## (10-10)-oriented trigonal BaGe2LaZn2 surface [P-3m1], ZnGe-terminated, with BaLa beneath
r2SCAN results
work function φ: 4.18 eV

## tetragonal MnO6SbSr2 [I4/m], T = 600 K
r2SCAN+U results
cubic anharmonic force as a percentage of the harmonic force at classical thermal displacements: 21
percent 4-phonon contribution to τ⁻¹ of heat-carrying phonons: 18
coherence contribution to lattice thermal conductivity in percent: 24

## Pm-3m LiTl(100) on P21/m In6S7(001)
r2SCAN+rVV10 with HSE06 band edges results
remark: this method failed a lab check: a barrier's change between two metals on one substrate
electron barrier height: 0.0202 eV
hole barrier height: 0.685 eV

## triclinic C10H10N4O2S2 [P-1]
r2SCAN+rVV10 results
V/N: 10.5 Å³/atom

## ZnCoO3 [C2/c], at 600 K
r2SCAN+U results
lattice contribution to the thermal conductivity parallel to a: 3.5 W/(m·K)
κ_L,b: 5.3 W/(m·K)
κ_L,c: 6.2 W/(m·K)

## triclinic Ca2CuF8Sr [P-1]
r2SCAN+U results
V/N: 13.8 Å³/atom

## NaZr2(PO4)3 [R-3c]
r2SCAN results
m_h* (ab plane): 1.6 m_0
m_h* (∥ c): 7.0 m_0

## hexagonal Ba4Cl2Ge3S9 [P63]
r2SCAN+rVV10 results
V_zz(Ge): -7.74 ×10²¹ V/m²
asymmetry parameter η of the Ge EFG tensor: 0.75
modulus of the germanium nuclear quadrupole coupling e²Qq/h: 36.7 MHz
highest NQR transition frequency for Ge: 5.83 MHz

## orthorhombic HfN2W2 [Immm]
HSE06 results
min. optical phonon freq. at Γ (imag. as negative): 68.15 1/cm

## cubic Mn2RhZn [F-43m]
r2SCAN results
modulus of rigidity: 45.6 GPa
modulus of elasticity: 123 GPa
Poisson's coefficient ν: 0.35
D_calc: 8.32 g/cm^3
inverse volume compressibility: 132 GPa
universal anisotropy index A^U: 12

## B19 IrW, sheared by +3.38% between the [001] and [100] axes
LDA results
density of electronic states g(E) within roughly 0.2 eV on either side of the Fermi level: 0.570 states/eV per atom
mean Fermi velocity ⟨v_F⟩: 5.643 10⁵ m/s

## tetragonal Al3Ca2GaZn4 [P-4m2]
r2SCAN results
interband part of Im ε(ω) at a photon energy of 3 eV: 20
interband part of Im ε(ω) at a photon energy of 5 eV: 4.9

## CeRh3 [Pm-3m]
r2SCAN results
superconducting critical temperature T_c at μ* = 0.10: 0.15 K
superconducting critical temperature T_c at μ* = 0.16: 0.00 K

## Ru(0001) contact to h-BN monolayer
r2SCAN+rVV10 results
unrelaxed work of adhesion: 0.446 J m-2
sheet-to-surface distance: 3.379 Å
WF of the contact: 5.067 eV
vacuum level change (sheet-covered minus bare surface): -1.020 eV

## hexagonal CuLa3S7Si [P63], substitutional magnesium on the copper site, defect formation energy minimized over growth conditions
r2SCAN with HSE06 band edges results
formation energy (charge +1, Fermi level at VBM): -1.11 eV
formation energy (charge 0, Fermi level at VBM): 1.50 eV

## zircon lutetium orthovanadate
r2SCAN results
formation energy per atom: -3.25 eV/atom

## rhombohedral BaCuGaPd [R3m]
WC results
remark: doubtful
mean Fermi velocity ⟨v_F⟩: 4.804 10⁵ m/s

## monoclinic BiO4Sc [P2/c]
PBEsol results
K_0: 141 GPa

## orthorhombic AgInOY4 [Cmcm]
r2SCAN results
quasi-static Q_LSPR (−ε_1/ε_2) at 633 nm: 0.13
solar energy absorption of an opaque layer: 46 %
T_vis of a 10 nm film: 29 %
spectral width of the hyperbolic regime: 0.00 eV
average interband contribution to Im(ε) in the 800–2500 nm range: 31

## orthorhombic BaBi2Mg2 [Pnma], temperature: 300
Boltzmann equation in r2SCAN+rVV10 results
directionally averaged lattice thermal conductivity κ_L at 300 K from the r2SCAN phonon BTE: 1.19 W/(m·K)
lattice thermal conductivity along the least conductive direction at 300 K (BTE, r2SCAN): 0.83 W/(m·K)
highest-to-lowest directional ratio of lattice thermal conductivity κ_l at 300 K obtained by solving the BTE with r2SCAN force constants: 2.10
r2SCAN BTE mode-averaged phonon linewidth normalized by frequency at 300 K: 1.41 %
off-diagonal share of the lattice thermal conductivity at 300 K from r2SCAN Boltzmann transport: 7.31 %

## monoclinic Al3Ba2Pd2 [C2/m]
r2SCAN results
modulus of the palladium nuclear quadrupole coupling e²Qq/h: 139 MHz
highest NQR transition frequency for Pd: 39.6 MHz

## (11-20)-oriented trigonal GaGeO3 surface [P-31m]
r2SCAN results
surface energy: 1.13 J m-2

## monoclinic Fe2Pt6Rh [C2/m]
r2SCAN results
magnitude of m_s(Fe) with SOC: 3.45 μ_B
magnitude of m_s(Rh) with SOC: 0.91 μ_B
magnitude of m_s(Pt) with SOC: 0.34 μ_B
net spin magnetic moment including spin–orbit interaction: 9.51 μB per formula unit

## monoclinic BBa2CuO5 [C2/m]
r2SCAN results
V/N: 16.2 Å³/atom

## SrGa2UCl8 [P2/m]
r2SCAN+rVV10 results
V_zz(Sr): 4.87 ×10²¹ V/m²
asymmetry parameter η of the Sr EFG tensor: 0.43
modulus of the strontium nuclear quadrupole coupling e²Qq/h: 35.9 MHz
highest NQR transition frequency for Sr: 5.89 MHz
V_zz(Ga): 4.46 ×10²¹ V/m²
asymmetry parameter η of the Ga EFG tensor: 0.48

## P63/mmc Mo2GaC(0001)/Fm-3m K2S(111) interface
r2SCAN+rVV10 results
shortest film–substrate distance: 2.72 Å
interfacial dipole: 4.04 eV

## monoclinic PdSeTe [P21/m]
MS1 results
density of electronic states g(E) within roughly 0.4 eV on either side of the Fermi level: 0.429 states/eV per atom

## rhombohedral Ge3SSc8Te4 [R-3m]
r2SCAN results
modulus of rigidity: 49.5 GPa
modulus of elasticity: 122 GPa
Poisson's coefficient ν: 0.23
D_calc: 5.08 g/cm^3
inverse volume compressibility: 74.9 GPa
universal anisotropy index A^U: 0.40

## La3NiPt2ZnSn2 [Amm2]
r2SCAN results
worst-axis ρ_0λ: 26.5 ×10⁻¹⁶ Ω m²

## tetragonal AsBaBeH [P4/nmm]
r2SCAN with spin–orbit coupling results
hole-band spin splitting: 0.00 meV
valence-band spin-splitting constant: 0.00 eV Å
conduction-band spin splitting Δ_c: 0.00 meV
spin-splitting coefficient α_CB: 0.00 eV Å

## P4/mmm CoPt(001)/I-42m Cu2CdGeTe4(001) interface
r2SCAN+rVV10 results
shortest film–substrate distance: 2.33 Å
interfacial dipole: 0.11 eV

## tetragonal tantalum dioxide [I41/a], free carriers (electrons)
r2SCAN with spin–orbit coupling results
remark: The undoped crystal's own electrons and holes change the coefficient by 10 μV/K or more up to 10¹⁹ per cm³ at 600 K and up to 10²⁰ at 900 K, and the second set's often at heavier doping and lower temperature too. Those values hang on the gap, and on giving electrons and holes the same relaxation time. r2SCAN usually makes a gap too narrow. HSE06 gives these bands a gap of 1.32 eV
largest ratio of power factor to scattering time at 300 K: 18 ×10¹⁰ W/(m K² s)
largest ratio of power factor to scattering time at 600 K: 31 ×10¹⁰ W/(m K² s)
largest ratio of power factor to scattering time at 900 K: 35 ×10¹⁰ W/(m K² s)